{"formula": "monoclinic KYP4O12", "sg": "No. 4", "xc": "r²SCAN", "unit cell volume [Å³]": 473.0, "number of formula units Z": 2}
{"formula": "Sb3S2", "sg": "R-3m", "xc": "PET-OMAD-S (machine-learned potential)", "unit cell volume (hexagonal axes, Z = 3) [Å³]": 371.4}
{"formula": "tetragonal Sr3Mg4La", "sg": "No. 123", "xc": "PET-MAD-S 1.6 (machine-learned potential)", "unit cell volume (Z = 1) [Å³]": 284.5, "volume per atom [Å³]": 35.57}
{"formula": "cubic Fe7Co", "sg": "No. 229", "xc": "r2SCAN+rVV10", "unit cell volume (Z = 2) [Å³]": 183.5}
{"formula": "tetragonal MnAl3", "sg": "No. 136", "xc": "r²SCAN", "unit cell volume (Z = 4) [Å³]": 255.9}
{"formula": "Ta6Co16Ge7", "sg": "Fm-3m", "xc": "r²SCAN", "unit cell volume (Z = 4) [Å³]": 1451}
{"formula": "rhombohedral BaPb(BO3)2", "sg": "No. 148", "xc": "r2SCAN+rVV10", "unit cell volume (hexagonal axes) [Å³]": 406.8, "number of atoms in the cell": 30}
{"formula": "hexagonal NbSiC2", "sg": "No. 186", "xc": "GGA-PBE", "unit cell volume [Å³]": 99.46, "number of formula units Z": 2}
{"formula": "tetragonal SnGe6Si", "sg": "No. 111", "xc": "r2SCAN+rVV10", "unit cell volume [Å³]": 188.8, "number of atoms in the cell": 8}
{"formula": "hexagonal La2O3", "sg": "P-3m1", "xc": "GGA-PBEsol", "unit cell volume [Å³]": 79.70, "number of atoms in the cell": 5, "volume per atom [Å³]": 15.94}
{"formula": "hexagonal Zr5Al4", "sg": "No. 193", "xc": "r²SCAN", "unit cell volume (Z = 2) [Å³]": 357.3, "volume per atom [Å³]": 19.85}
{"formula": "hexagonal MoZr3N4", "sg": "No. 187", "xc": "r²SCAN", "unit cell volume (Z = 1) [Å³]": 91.92, "volume per atom [Å³]": 11.49}
{"formula": "Li5InF8", "sg": "I-4m2", "xc": "SevenNet-0 (machine-learned potential)", "unit cell volume [Å³]": 280.0, "number of formula units Z": 2}
{"formula": "Hf2AlC", "sg": "C2/m", "xc": "PET-OMat-S (machine-learned potential)", "unit cell volume [Å³]": 133.6, "number of atoms in the cell": 8}
{"formula": "tetragonal Tl2TcFCl5", "sg": "No. 107", "xc": "GGA-PBEsol", "unit cell volume (Z = 2) [Å³]": 429.9, "volume per atom [Å³]": 23.88}
{"formula": "monoclinic Sr2SnTcO6", "sg": "No. 14", "xc": "HSE06", "unit cell volume (Z = 2) [Å³]": 254.6}
{"formula": "orthorhombic VCr2AlB4", "sg": "No. 47", "xc": "GGA-PBEsol", "unit cell volume [Å³]": 69.13, "number of formula units Z": 1}
{"formula": "orthorhombic InGa2As2Sb", "sg": "No. 44", "xc": "MACE-MPA-0 (machine-learned potential)", "unit cell volume (12 atoms) [Å³]": 331.4, "volume per atom [Å³]": 27.61}
{"formula": "orthorhombic MgCdZn4S4Se2", "sg": "No. 21", "xc": "PET-OMat-S (machine-learned potential)", "unit cell volume (Z = 2) [Å³]": 546.0, "volume per atom [Å³]": 22.75}
{"formula": "cubic Pb4Te3Se", "sg": "No. 221", "xc": "GGA-PBE", "unit cell volume [Å³]": 272.7, "number of atoms in the cell": 8, "volume per atom [Å³]": 34.09}
{"formula": "triclinic KFeAs2O7", "sg": "No. 2", "xc": "r2SCAN+U", "unit cell volume (Z = 4) [Å³]": 627.9}
{"formula": "rhombohedral TlInS2", "sg": "No. 160", "xc": "GGA-PBEsol", "unit cell volume (hexagonal axes) [Å³]": 280.7, "number of atoms in the cell": 12, "volume per atom [Å³]": 23.39}
{"formula": "rhombohedral ZnSiN2", "sg": "No. 160", "xc": "MACE-MPA-0 (machine-learned potential)", "unit cell volume (hexagonal axes) [Å³]": 130.3, "number of formula units Z": 3, "volume per atom [Å³]": 10.86}
{"formula": "orthorhombic VS", "sg": "No. 62", "xc": "MS-PBEl", "unit cell volume [Å³]": 108.3, "number of atoms in the cell": 8, "volume per atom [Å³]": 13.54}
{"formula": "TaPt2", "sg": "Fd-3m", "xc": "GGA-PBEsol", "unit cell volume [Å³]": 387.5, "number of atoms in the cell": 24}
{"formula": "hexagonal Ag2ScAlO4", "sg": "No. 187", "xc": "MACE-MPA-0+D3(BJ) (machine-learned potential)", "unit cell volume [Å³]": 200.5, "number of formula units Z": 2, "volume per atom [Å³]": 12.53}
{"formula": "orthorhombic VPd3", "sg": "No. 69", "xc": "MACE-MPA-0 (machine-learned potential)", "unit cell volume (Z = 4) [Å³]": 237.2}
{"formula": "Hf2NbAg", "sg": "P4/mmm", "xc": "rev-vdW-DF2", "unit cell volume (4 atoms) [Å³]": 77.76, "volume per atom [Å³]": 19.44}
{"formula": "orthorhombic Sr2Zn3", "sg": "No. 64", "xc": "r²SCAN", "unit cell volume (Z = 4) [Å³]": 517.6}
{"formula": "ScInAl2O6", "sg": "P-3m1", "xc": "SevenNet-l3i5 (machine-learned potential)", "unit cell volume (Z = 1) [Å³]": 109.1, "volume per atom [Å³]": 10.91}
{"formula": "orthorhombic BaVO3", "sg": "No. 65", "xc": "r2SCAN+rVV10", "unit cell volume [Å³]": 119.6, "number of formula units Z": 2, "volume per atom [Å³]": 11.96}
{"formula": "orthorhombic TaVSe5", "sg": "No. 31", "xc": "GGA-PBE", "unit cell volume (14 atoms) [Å³]": 488.6, "volume per atom [Å³]": 34.90}